CdPdO₃ [R3̄, #148]
functional: r2SCAN
energy above the hull (EAH): 42 meV/atom
cohesive energy per atom: 3.55 eV/atom
mass density: 7.27 g/cm³

Sr3UZr2N6 [C2/m], at 300 K
functional: r2SCAN
median phonon MFP for thermal transport: 41 nm
median v_g of heat-carrying phonons: 3.2 km s⁻¹
median τ of heat-carrying phonons: 12 ps

Sr₃La₄O₉(201) [Cc, #9], outermost layer La, subsurface 2 O and LaO, from the bulk band edges
functional: r2SCAN
E_vac − E_VBM: 3.89 eV

Zr₂Ru₅SiB₂ [P4/mbm, #127]
functional: r2SCAN
absorptive part of the interband relative permittivity at 0.5 eV: 35
absorptive part of the interband relative permittivity at 0.75 eV: 24
absorptive part of the interband relative permittivity at 1 eV: 20
absorptive part of the interband relative permittivity at 1.25 eV: 12
absorptive part of the interband relative permittivity at 1.5 eV: 14
absorptive part of the interband relative permittivity at 2 eV: 21